Within GFN1-xTB (tight binding), Al5InP6 in P31m is found to have a unit cell volume of 267.4 Å³ and a number of formula units Z of 1.